Calculated properties

| Compound | Space group | Method | Conventional cell volume [Å³] | Number of formula units Z | Volume per atom [Å³] |
|---|---|---|---|---|---|
| Sn2GeSi5 | Cm | PBE | 390.0 | 2 | 24.37 |